Calculations on Ba2MgTeO6 [Fm-3m] with r²SCANh yield a magnetic moment of 0.00 μB per formula unit.
With r²SCAN, we obtain for trigonal O1 Sr1 Ti1 [P-3m1] a net magnetic moment of 0.00 μB per formula unit.
With PBEsol+SOC, we obtain for tetragonal Co2 Ge1 S4 [I-42m] a total magnetic moment of 0.00 μB per formula unit.
Calculations on cubic TiCH [F-43m] with r²SCAN yield a net magnetic moment of 0.00 μB per formula unit.
With N12, we obtain for rhombohedral Fe1 Ir4 [R-3m] (remark: another spin order may be lower) a total magnetic moment per formula unit of 2.31 μB.
Calculations on hexagonal In1 Tm1 Zn1 [P6_3/mmc] with HSE (remark: another spin order may be lower) yield a total spin moment per formula unit of 1.15 μB.
Calculations on orthorhombic Al4 Ni1 Y1 [Cmcm] with LDA yield a total magnetic moment of 0.00 μB per formula unit.
Calculations on hexagonal Ba3 Ir1 N3 Si3 [P6_3/m] with r²SCAN yield a total magnetic moment of 0.00 μB per formula unit.